Simulation summary

Within revPBE, cubic CaZrO3 in Pm-3m is found to have a cell volume V (Z = 1) of 71.51 Å³ and a volume per atom of 14.30 Å³. orthorhombic Mg$_3$Be$_2$Se$_2$Te$_3$ in Imm2 was studied in PBEsol, where its conventional cell volume equals 516.9 Å³ and its number of atoms in the cell equals 20. Within r2SCAN, hexagonal FeNi$_5$ in P-62m is found to have a volume of the conventional unit cell (6 atoms) of 64.33 Å³. orthorhombic CuBiTiS$_4$ in Imma was studied in PET-OMat-S (machine-learned potential), where its cell volume V equals 592.8 Å³ and its number of atoms in the cell equals 28. trigonal InGaN$_2$ in P3m1 was studied in PBEsol, where its cell volume V equals 53.59 Å³ and its number of formula units Z equals 1. trigonal Mn$_2$ZnTe$_3$ in P-3m1 was studied in PBEsol, where its volume of the conventional unit cell equals 131.4 Å³ and its number of atoms in the cell equals 6. hexagonal Ta$_2$GaGe in P6$_3$/mmc was studied in SOGGA, where its cell volume V (Z = 2) equals 139.8 Å³. Within BEEF-vdW, tetragonal CaRu$_2$P$_2$ in I4/mmm is found to have a cell volume (Z = 2) of 164.1 Å³. Within PBEsol, L12 Cu$_3$Al in Pm-3m is found to have a unit-cell volume of 48.08 Å³ and a number of atoms in the cell of 4. Within r2SCAN, Th(AsO4)Cl in C2/m is found to have a volume of the unit cell (Z = 4) of 482.2 Å³. cubic CsFeO$_2$ in Fd-3m was studied in PBEsol (remark: not the ground state; doubtful), where its volume of the unit cell (Z = 8) equals 572.7 Å³. monoclinic NaCuPO$_4$ in P2$_1$/c was studied in r2SCAN, where its volume of the unit cell equals 306.3 Å³ and its number of formula units Z equals 4.